Calculated properties

## K₂Ce(PO₄)₂ in I4₁/amd
PBE0 results
cell volume: 826.8 Å³
number of formula units Z: 4